According to r2SCAN+rVV10, CsAg3Te2 (C2/m) has a net moment of 0.00 μB per formula unit.
According to r2SCAN, ZrFe6Sn6 (P6/mmm, hexagonal) has a net moment of 0.00 μB per formula unit.